Computed values

NiAl<sub>5</sub> in R-3c by DFT-PBEsol -> volume of the conventional unit cell (hexagonal axes, 36 atoms) 529.8 Å³, volume per atom 14.72 Å³
Eu<sub>2</sub>TiNi<sub>3</sub> in P-3 by PBE+U -> volume of the conventional unit cell (18 atoms) 371.7 Å³
HfZrNb<sub>2</sub>O<sub>8</sub> in P422 by SevenNet-l3i5 (machine-learned potential) -> volume of the conventional unit cell 136.0 Å³, number of formula units Z 1, volume per atom 11.34 Å³
GaAlP<sub>2</sub> in P3m1 by DFT-PBE -> volume of the conventional unit cell 83.78 Å³, number of formula units Z 1
(S<sub>2</sub>F<sub>3</sub>)(AsF<sub>6</sub>) in P2<sub>1</sub> by r2SCAN+D4 -> volume of the conventional unit cell (Z = 2) 367.2 Å³
Y<sub>3</sub>HfZn<sub>2</sub>Al<sub>6</sub> in R3m by DFT-r2SCAN -> volume of the conventional unit cell (hexagonal axes) 683.5 Å³, number of atoms in the cell 36
CsAlGeSe<sub>4</sub> in I222 by DFT-PBE -> volume of the conventional unit cell 522.5 Å³, number of formula units Z 2
Ti<sub>2</sub>Zr<sub>2</sub>MoC<sub>5</sub> in R3m by MACE-MPA-0 (machine-learned potential) -> volume of the conventional unit cell (hexagonal axes) 343.1 Å³, number of formula units Z 3
CaCdF<sub>4</sub> in I4<sub>1</sub>/amd by r2SCAN+rVV10 -> volume of the conventional unit cell (Z = 4) 313.7 Å³
GaGeBi2 in Fm-3m by DFT-HSE06 -> volume of the conventional unit cell (Z = 4) 406.0 Å³
caesium manganese bromide (CsMnBr<sub>3</sub>) in P6<sub>3</sub>/mmc by BEEF-vdW (remark: not the ground state) -> volume of the conventional unit cell (Z = 2) 361.0 Å³, volume per atom 36.10 Å³
Ta<sub>3</sub>Nb<sub>3</sub>In<sub>2</sub> in I4mm by DFT-r2SCAN -> volume of the conventional unit cell 300.5 Å³, number of formula units Z 2
NbZnIn<sub>2</sub> in P4/mmm by DFT (LDA) -> volume of the conventional unit cell 71.12 Å³, number of formula units Z 1
ordered Mg<sub>0.5</sub>Zn<sub>0.5</sub>Se in P4/mmm by DFT-PBE -> volume of the conventional unit cell (4 atoms) 80.64 Å³
La<sub>2</sub>Ni<sub>2</sub>I in P-6m2 by DFT-PBEsol -> volume of the conventional unit cell (Z = 1) 124.2 Å³
delafossite LaCuO<sub>2</sub> by SevenNet-l3i5 (machine-learned potential) -> volume of the conventional unit cell (hexagonal axes) 220.0 Å³, number of formula units Z 3
Ba<sub>2</sub>N<sub>2</sub>Cl in C2/c by DFT-PBEsol -> volume of the conventional unit cell (Z = 4) 458.4 Å³
Cu<sub>6</sub>ScO<sub>8</sub>I in Fm-3m by DFT-r2SCAN -> volume of the conventional unit cell (64 atoms) 757.8 Å³
CsKS in F-43m by DFT-HSE06 -> volume of the conventional unit cell (12 atoms) 483.7 Å³, volume per atom 40.30 Å³
ScTi<sub>5</sub> in P-62m by LAK -> volume of the conventional unit cell 114.7 Å³, number of formula units Z 1
TiVO<sub>4</sub> in Pmn2<sub>1</sub> by PET-OMat-S (machine-learned potential) -> volume of the conventional unit cell (12 atoms) 201.5 Å³, volume per atom 16.79 Å³
Heusler TiCu<sub>2</sub>In in Fm-3m by DFT (LDA) -> volume of the conventional unit cell (16 atoms) 225.3 Å³, volume per atom 14.08 Å³
LaAuPb<sub>2</sub> in P4/nmm by DFT-r2SCAN -> volume of the conventional unit cell 223.0 Å³, number of formula units Z 2
CH<sub>5</sub>MnO<sub>4</sub>P in Pnma by r2SCAN+rVV10 -> volume of the conventional unit cell 472.8 Å³, number of atoms in the cell 48, volume per atom 9.850 Å³